First-principles data

Ti-Mo-Co compound Ti₄MoCo [Cmmm] by DFT-r2SCAN -> energy above hull (E_hull) 60 meV/atom, cohesive energy (E_coh) 4.97 eV per atom, total density of states (TDOS) at E_F 0.59 per eV per atom, Sommerfeld constant without mass enhancement 8.40 mJ/(mol K²), calculated density 6.14 g/cm³
CaGa2Al [Cmcm] by DFT-r2SCAN -> energy above hull (E_hull) 102 meV/atom, cohesive energy (E_coh) 3.22 eV per atom, total density of states (TDOS) at E_F 0.34 per eV per atom, Sommerfeld constant without mass enhancement 3.20 mJ/(mol K²), calculated density 4.26 g/cm³
MnSnSb₂O₈ [Cmmm] by DFT-r2SCAN -> energy above hull (E_hull) 28 meV/atom, cohesive energy (E_coh) 4.57 eV per atom, total density of states (TDOS) at E_F 0.13 per eV per atom, Sommerfeld constant without mass enhancement 3.7 mJ/(mol K²), calculated density 6.35 g/cm³, energy of formation including the spin-orbit interaction -1.699 eV per atom
Sc₄Rh₇Si₆ (scandium rhodium silicide) [Im3̄m] by DFT-r2SCAN -> energy above hull (E_hull) 0.0 meV/atom, cohesive energy (E_coh) 5.95 eV per atom, total density of states (TDOS) at E_F 0.47 per eV per atom, Sommerfeld constant without mass enhancement 19.0 mJ/(mol K²), calculated density 6.93 g/cm³
V-Ga-Al compound VGa₂Al₈ [C2/m] by DFT-r2SCAN -> energy above hull (E_hull) 68 meV/atom, cohesive energy (E_coh) 3.61 eV per atom, total density of states (TDOS) at E_F 0.36 per eV per atom, Sommerfeld constant without mass enhancement 9.5 mJ/(mol K²), calculated density 3.90 g/cm³
Cr-Ni-Al compound CrNiAl₂ [P4/mmm] by DFT-r2SCAN -> energy above hull (E_hull) 97 meV/atom, cohesive energy (E_coh) 4.20 eV per atom, total density of states (TDOS) at E_F 0.40 per eV per atom, Sommerfeld constant without mass enhancement 3.80 mJ/(mol K²), calculated density 5.31 g/cm³
LaFeBN [P4/nmm] by DFT-r2SCAN -> energy above hull (E_hull) 83 meV/atom, cohesive energy (E_coh) 5.77 eV per atom, total density of states (TDOS) at E_F 0.29 per eV per atom, Sommerfeld constant without mass enhancement 2.72 mJ/(mol K²), calculated density 6.82 g/cm³
Hf-Ru-Sn compound HfRu₄Sn₃ [I4/mmm] by DFT-r2SCAN -> energy above hull (E_hull) 41 meV/atom, cohesive energy (E_coh) 5.53 eV per atom, total density of states (TDOS) at E_F 0.21 per eV per atom, Sommerfeld constant without mass enhancement 4.00 mJ/(mol K²), calculated density 11.88 g/cm³, energy of formation including the spin-orbit interaction -0.361 eV per atom
SrFeSi (strontium iron silicide) [P4/nmm] by r2SCAN+rVV10 -> energy above hull (E_hull) 130 meV/atom, cohesive energy (E_coh) 4.15 eV per atom, total density of states (TDOS) at E_F 0.38 per eV per atom, Sommerfeld constant without mass enhancement 2.67 mJ/(mol K²), calculated density 3.95 g/cm³
LaCoP (lanthanum cobalt phosphide) [I4₁md] by DFT-r2SCAN -> energy above hull (E_hull) 195 meV/atom, cohesive energy (E_coh) 5.03 eV per atom, total density of states (TDOS) at E_F 0.23 per eV per atom, Sommerfeld constant without mass enhancement 1.62 mJ/(mol K²), calculated density 6.45 g/cm³
Fe-Co compound Fe₅Co [P1̄] by DFT-r2SCAN -> energy above hull (E_hull) 21 meV/atom, cohesive energy (E_coh) 4.74 eV per atom, total density of states (TDOS) at E_F 0.53 per eV per atom, Sommerfeld constant without mass enhancement 7.56 mJ/(mol K²), calculated density 8.11 g/cm³
MnPd6In3 [P21/m] by DFT-r2SCAN -> energy above hull (E_hull) 50 meV/atom, cohesive energy (E_coh) 4.03 eV per atom, total density of states (TDOS) at E_F 0.31 per eV per atom, Sommerfeld constant without mass enhancement 7.4 mJ/(mol K²), calculated density 10.51 g/cm³
TiVN [P4/nmm] by DFT-r2SCAN -> energy above hull (E_hull) 0.0 meV/atom, cohesive energy (E_coh) 6.06 eV per atom, total density of states (TDOS) at E_F 0.43 per eV per atom, Sommerfeld constant without mass enhancement 3.06 mJ/(mol K²), calculated density 5.69 g/cm³
Ca-Pt-Au-In compound CaPtAuIn₂ [P4/nmm] by DFT-r2SCAN -> energy above hull (E_hull) 80 meV/atom, cohesive energy (E_coh) 3.86 eV per atom, total density of states (TDOS) at E_F 0.47 per eV per atom, Sommerfeld constant without mass enhancement 5.60 mJ/(mol K²), calculated density 9.55 g/cm³, energy of formation including the spin-orbit interaction -0.649 eV per atom
Hf-Co-Ga compound Hf₂Co₃Ga [P6₃/mmc] by DFT-r2SCAN -> energy above hull (E_hull) 74 meV/atom, cohesive energy (E_coh) 5.32 eV per atom, total density of states (TDOS) at E_F 0.41 per eV per atom, Sommerfeld constant without mass enhancement 5.82 mJ/(mol K²), calculated density 11.7 g/cm³, energy of formation including the spin-orbit interaction -0.371 eV per atom
Nb-Mo compound Nb₃Mo₁₃ [Pm3̄m] by DFT-r2SCAN -> energy above hull (E_hull) 0.0 meV/atom, cohesive energy (E_coh) 5.85 eV per atom, total density of states (TDOS) at E_F 0.52 per eV per atom, Sommerfeld constant without mass enhancement 19.5 mJ/(mol K²), calculated density 9.90 g/cm³
Ba-Rh compound Ba₄Rh [Cmce] by r2SCAN+rVV10 -> energy above hull (E_hull) 8 meV/atom, cohesive energy (E_coh) 3.11 eV per atom, total density of states (TDOS) at E_F 0.72 per eV per atom, Sommerfeld constant without mass enhancement 8.45 mJ/(mol K²), calculated density 4.25 g/cm³
V-Cr-Ir compound VCrIr₆ [P6̄m2] by DFT-r2SCAN -> energy above hull (E_hull) 25 meV/atom, cohesive energy (E_coh) 6.74 eV per atom, total density of states (TDOS) at E_F 0.57 per eV per atom, Sommerfeld constant without mass enhancement 10.80 mJ/(mol K²), calculated density 18.99 g/cm³, energy of formation including the spin-orbit interaction -0.375 eV per atom
Zr-Co-Zn compound ZrCo₄Zn₈ [I4/mmm] by DFT-r2SCAN -> energy above hull (E_hull) 31 meV/atom, cohesive energy (E_coh) 2.92 eV per atom, total density of states (TDOS) at E_F 0.50 per eV per atom, Sommerfeld constant without mass enhancement 15.2 mJ/(mol K²), calculated density 8.03 g/cm³
La-Cu-Zn compound LaCuZn₂ [F4̄3m] by DFT-r2SCAN -> energy above hull (E_hull) 150 meV/atom, cohesive energy (E_coh) 2.87 eV per atom, total density of states (TDOS) at E_F 0.37 per eV per atom, Sommerfeld constant without mass enhancement 3.44 mJ/(mol K²), calculated density 7.18 g/cm³
Cu-Au-Zn compound CuAu₂Zn₄ [R3̄m] by DFT-r2SCAN -> energy above hull (E_hull) 11 meV/atom, cohesive energy (E_coh) 2.55 eV per atom, total density of states (TDOS) at E_F 0.27 per eV per atom, Sommerfeld constant without mass enhancement 4.48 mJ/(mol K²), calculated density 10.82 g/cm³, energy of formation including the spin-orbit interaction -0.191 eV per atom
Ti₂Se (titanium selenide) [Pnnm] by DFT-r2SCAN -> energy above hull (E_hull) 0.0 meV/atom, cohesive energy (E_coh) 4.89 eV per atom, total density of states (TDOS) at E_F 0.63 per eV per atom, Sommerfeld constant without mass enhancement 4.44 mJ/(mol K²), calculated density 5.96 g/cm³
ScZr₃Sn₂C₂ (scandium zirconium tin carbide) [P3m1] by DFT-r2SCAN -> energy above hull (E_hull) 24 meV/atom, cohesive energy (E_coh) 6.22 eV per atom, total density of states (TDOS) at E_F 0.36 per eV per atom, Sommerfeld constant without mass enhancement 6.72 mJ/(mol K²), calculated density 6.65 g/cm³, energy of formation including the spin-orbit interaction -0.864 eV per atom
Co₂PtS₄ (cobalt platinum sulfide) [Fd3̄m] by DFT-r2SCAN -> energy above hull (E_hull) 73 meV/atom, cohesive energy (E_coh) 4.31 eV per atom, total density of states (TDOS) at E_F 0.45 per eV per atom, Sommerfeld constant without mass enhancement 7.49 mJ/(mol K²), calculated density 6.82 g/cm³, energy of formation including the spin-orbit interaction -0.452 eV per atom